Computed values

Cr4CoAs4 in I4/m
functional: PBEsol
unit cell volume (18 atoms): 247.0 Å³

RbAuI3 in C2/m
functional: vdW-DF3-opt2
unit cell volume (20 atoms): 787.4 Å³